DFT results

compound & space group & case & method & shortest P–P distance [Å] \\
\hline
Ag4Cu4PO5 & C2 & close pair & r2SCAN meta-GGA & 2.298 \\